Computed values

r2SCAN with spin–orbit coupling predicts that holes in Ge(SeO3)2 in P21/c (remark: The holes are so heavy that they may hop rather than move in bands, which the calculation assumes) has a Seebeck coefficient at 900 K and a carrier concentration of 1e+18 cm⁻³ of 870 μV/K, a Seebeck coefficient at 900 K and a carrier concentration of 1e+19 cm⁻³ of 672 μV/K, a Seebeck coefficient at 900 K and a carrier concentration of 1e+20 cm⁻³ of 473 μV/K and a Seebeck coefficient at 900 K and a carrier concentration of 1e+21 cm⁻³ of 276 μV/K.
HSE06 with spin–orbit coupling predicts that holes in ordered MgSn0.5Ge0.5P2 in I-4 has a Seebeck coefficient at 900 K and a carrier concentration of 1e+18 cm⁻³ of 714 μV/K, a Seebeck coefficient at 900 K and a carrier concentration of 1e+19 cm⁻³ of 517 μV/K, a Seebeck coefficient at 900 K and a carrier concentration of 1e+20 cm⁻³ of 323 μV/K and a Seebeck coefficient at 900 K and a carrier concentration of 1e+21 cm⁻³ of 151 μV/K.
r2SCAN with spin–orbit coupling gives electrons in NaGe2N3 in Cmc21 a Seebeck coefficient at 900 K and a carrier concentration of 1e+18 cm⁻³ of -476 μV/K, a Seebeck coefficient at 900 K and a carrier concentration of 1e+19 cm⁻³ of -281 μV/K and a Seebeck coefficient at 900 K and a carrier concentration of 1e+20 cm⁻³ of -114 μV/K.
HSE06 with spin–orbit coupling predicts that holes in NaTa3N5 in Cmcm has a Seebeck coefficient at 900 K and a carrier concentration of 1e+18 cm⁻³ of 9 μV/K, a Seebeck coefficient at 900 K and a carrier concentration of 1e+19 cm⁻³ of 9 μV/K, a Seebeck coefficient at 900 K and a carrier concentration of 1e+20 cm⁻³ of 8 μV/K and a Seebeck coefficient at 900 K and a carrier concentration of 1e+21 cm⁻³ of 1 μV/K.
r2SCAN with spin–orbit coupling gives holes in MgZn2Se3 in Cc a Seebeck coefficient at 900 K and a carrier concentration of 1e+18 cm⁻³ of 699 μV/K, a Seebeck coefficient at 900 K and a carrier concentration of 1e+19 cm⁻³ of 501 μV/K, a Seebeck coefficient at 900 K and a carrier concentration of 1e+20 cm⁻³ of 307 μV/K and a Seebeck coefficient at 900 K and a carrier concentration of 1e+21 cm⁻³ of 138 μV/K.
HSE06 with spin–orbit coupling predicts that holes in Sc6MoO12 in R-3 has a Seebeck coefficient at 900 K and a carrier concentration of 1e+18 cm⁻³ of 828 μV/K, a Seebeck coefficient at 900 K and a carrier concentration of 1e+19 cm⁻³ of 630 μV/K, a Seebeck coefficient at 900 K and a carrier concentration of 1e+20 cm⁻³ of 432 μV/K and a Seebeck coefficient at 900 K and a carrier concentration of 1e+21 cm⁻³ of 239 μV/K.
HSE06 with spin–orbit coupling predicts that negative charge carriers (e⁻) in CoTaTe2 in P3m1 has a Seebeck coefficient at 900 K and a carrier concentration of 1e+18 cm⁻³ of 41 μV/K, a Seebeck coefficient at 900 K and a carrier concentration of 1e+19 cm⁻³ of -336 μV/K, a Seebeck coefficient at 900 K and a carrier concentration of 1e+20 cm⁻³ of -406 μV/K and a Seebeck coefficient at 900 K and a carrier concentration of 1e+21 cm⁻³ of -215 μV/K.
HSE06 with spin–orbit coupling gives holes in NaSr2IO6 in P21/c (remark: The holes are so heavy that they may hop rather than move in bands, which the calculation assumes) a Seebeck coefficient at 900 K and a carrier concentration of 1e+18 cm⁻³ of 882 μV/K, a Seebeck coefficient at 900 K and a carrier concentration of 1e+19 cm⁻³ of 684 μV/K, a Seebeck coefficient at 900 K and a carrier concentration of 1e+20 cm⁻³ of 485 μV/K and a Seebeck coefficient at 900 K and a carrier concentration of 1e+21 cm⁻³ of 288 μV/K.
r2SCAN with spin–orbit coupling gives electrons in MgCd3S4 in P-43m a Seebeck coefficient at 900 K and a carrier concentration of 1e+18 cm⁻³ of -436 μV/K, a Seebeck coefficient at 900 K and a carrier concentration of 1e+19 cm⁻³ of -244 μV/K and a Seebeck coefficient at 900 K and a carrier concentration of 1e+20 cm⁻³ of -92 μV/K.
HSE06 with spin–orbit coupling predicts that holes in CaMg2Sb2 in P-3m1 has a Seebeck coefficient at 900 K and a carrier concentration of 1e+18 cm⁻³ of 544 μV/K, a Seebeck coefficient at 900 K and a carrier concentration of 1e+19 cm⁻³ of 355 μV/K and a Seebeck coefficient at 900 K and a carrier concentration of 1e+20 cm⁻³ of 181 μV/K.
r2SCAN with spin–orbit coupling predicts that negative charge carriers (e⁻) in BaLaCuTeSe2 in Cmcm has a Seebeck coefficient at 900 K and a carrier concentration of 1e+18 cm⁻³ of -590 μV/K, a Seebeck coefficient at 900 K and a carrier concentration of 1e+19 cm⁻³ of -396 μV/K, a Seebeck coefficient at 900 K and a carrier concentration of 1e+20 cm⁻³ of -206 μV/K and a Seebeck coefficient at 900 K and a carrier concentration of 1e+21 cm⁻³ of -61 μV/K.
HSE06 with spin–orbit coupling predicts that negative charge carriers (e⁻) in ferroelectric Sn2P2S6 has a Seebeck coefficient at 900 K and a carrier concentration of 1e+18 cm⁻³ of -656 μV/K, a Seebeck coefficient at 900 K and a carrier concentration of 1e+19 cm⁻³ of -458 μV/K, a Seebeck coefficient at 900 K and a carrier concentration of 1e+20 cm⁻³ of -262 μV/K and a Seebeck coefficient at 900 K and a carrier concentration of 1e+21 cm⁻³ of -91 μV/K.
HSE06 with spin–orbit coupling predicts that holes in TeSe2 in P21 has a Seebeck coefficient at 900 K and a carrier concentration of 1e+18 cm⁻³ of 636 μV/K, a Seebeck coefficient at 900 K and a carrier concentration of 1e+19 cm⁻³ of 441 μV/K, a Seebeck coefficient at 900 K and a carrier concentration of 1e+20 cm⁻³ of 250 μV/K and a Seebeck coefficient at 900 K and a carrier concentration of 1e+21 cm⁻³ of 87 μV/K.
HSE06 with spin–orbit coupling predicts that holes in ZnIn2Te2S2 in P1 has a Seebeck coefficient at 900 K and a carrier concentration of 1e+18 cm⁻³ of 628 μV/K, a Seebeck coefficient at 900 K and a carrier concentration of 1e+19 cm⁻³ of 430 μV/K, a Seebeck coefficient at 900 K and a carrier concentration of 1e+20 cm⁻³ of 242 μV/K and a Seebeck coefficient at 900 K and a carrier concentration of 1e+21 cm⁻³ of 99 μV/K.
HSE06 with spin–orbit coupling gives holes in Ba5Bi2OSe in P4/mmm a Seebeck coefficient at 900 K and a carrier concentration of 1e+18 cm⁻³ of 188 μV/K, a Seebeck coefficient at 900 K and a carrier concentration of 1e+19 cm⁻³ of 251 μV/K and a Seebeck coefficient at 900 K and a carrier concentration of 1e+20 cm⁻³ of 95 μV/K.
HSE06 with spin–orbit coupling gives electrons in K2AlF5 in P4/mmm a Seebeck coefficient at 900 K and a carrier concentration of 1e+18 cm⁻³ of -580 μV/K, a Seebeck coefficient at 900 K and a carrier concentration of 1e+19 cm⁻³ of -382 μV/K and a Seebeck coefficient at 900 K and a carrier concentration of 1e+20 cm⁻³ of -194 μV/K.